Task: estimate the r2SCAN meta-GGA result for tetragonal ZrPtGa$_{5}$ (space group P4/mmm, tetragonal).
Answer: mean Bader basin volume (Zr) 14.8 Å³, mean Bader basin volume (Pt) 22.4 Å³ and mean Bader basin volume (Ga) 16.8 Å³

Task: estimate the r²SCAN+rVV10 result for tetragonal CaCoB (space group P4/nmm, tetragonal).
Answer: mean Bader basin volume (Ca) 17.6 Å³, mean Bader basin volume (Co) 11.9 Å³ and mean Bader basin volume (B) 21.2 Å³

Q: What does r2SCAN meta-GGA give for cubic HfTiMoRh (space group F$\bar{4}$3m, cubic)?
A: The mean Bader basin volume (Hf) is 13.4 Å³, the mean Bader basin volume (Ti) is 10.1 Å³, the mean Bader basin volume (Mo) is 20.0 Å³ and the mean Bader basin volume (Rh) is 21.3 Å³.

Task: estimate the r2SCAN meta-GGA result for PtCu2Zn8 (space group Imm2).
Answer: mean Bader basin volume (Pt) 20.9 Å³, mean Bader basin volume (Cu) 14.0 Å³ and mean Bader basin volume (Zn) 13.0 Å³

Q: What does r²SCAN+U give for Mn12O5F19 (space group P1)?
A: The mean Bader basin volume (Mn) is 9.2 Å³, the mean Bader basin volume (O) is 14.1 Å³ and the mean Bader basin volume (F) is 13.3 Å³.

Q: What does r2SCAN meta-GGA give for orthorhombic Y$_{2}$CoIrSi$_{4}$ (space group Amm2, orthorhombic)?
A: The mean Bader basin volume (Y) is 14.8 Å³, the mean Bader basin volume (Co) is 15.2 Å³, the mean Bader basin volume (Ir) is 25.3 Å³ and the mean Bader basin volume (Si) is 16.4 Å³.

Q: What does r2SCAN meta-GGA give for orthorhombic TiV$_{2}$Pt (space group Ama2, orthorhombic)?
A: The mean Bader basin volume (Ti) is 10.1 Å³, the mean Bader basin volume (V) is 11.7 Å³ and the mean Bader basin volume (Pt) is 24.0 Å³.

Task: estimate the r2SCAN meta-GGA result for monoclinic La$_{4}$Ni$_{2}$Al$_{5}$ (space group P2/m, monoclinic).
Answer: mean Bader basin volume (La) 23.7 Å³, mean Bader basin volume (Ni) 20.2 Å³ and mean Bader basin volume (Al) 25.2 Å³